Zn<sub>2</sub>SeTe (P3m1, trigonal) by DFT-r2SCAN -> unit cell volume 102.5 Å³, number of atoms in the cell 4
hexagonal MoTe<sub>2</sub> by vdW-DF3-opt2 -> unit cell volume (6 atoms) 151.1 Å³